formula  space group  case  functional  result
PdSnF6  R-3, No. 148  -  DFT (r2SCAN)  V/N 14.1 Å^3/atom
Mg2ZnGa3  Cm  -  DFT (r2SCAN)  Zn 3d partial density of states at the Fermi level per eV per Zn atom 0.009; Ga 4s partial density of states at the Fermi level per eV per Ga atom 0.039; Ga 4p partial density of states at the Fermi level per eV per Ga atom 0.27
ZrTi2V6  C2/m, No. 12  at 5 gigapascals  BLYP  D(E) averaged from about 0.2 eV below to about 0.2 eV above EF 1.553 states/eV per atom
K2SnI4  Cmmm, No. 65  -  r2SCAN+rVV10  E(VB) − E(VB−1) 0.91 eV